DFT results

Fe2MnGe (space group Fm-3m, no. 225); r2SCAN; cell volume 194.2 Å³; number of formula units Z 4; volume per atom 12.14 Å³
ScMg2Se3F (space group P-6m2, no. 187); PBEsol; volume of the conventional unit cell 126.6 Å³; number of atoms in the cell 7; volume per atom 18.09 Å³
Na2In2SiS6 (space group Cc); HSE06+D3; unit-cell volume (44 atoms) 1032 Å³
GeS2 (space group P2_1/c, no. 14); rVV10; conventional cell volume (12 atoms) 294.2 Å³
ZnHfN2 (space group I41/amd); PBEsol; cell volume V 179.3 Å³; number of formula units Z 4
ZrTaC2 (space group P4/mmm, no. 123); PET-OMAD-S (machine-learned potential); cell volume (Z = 1) 46.82 Å³; volume per atom 11.70 Å³
SrCuGe3 (space group I4mm, no. 107); HSE06; cell volume V 201.7 Å³; number of atoms in the cell 10
SrCa2CdO4 (space group R-3m, no. 166); r2SCAN; unit cell volume (hexagonal axes, 24 atoms) 343.9 Å³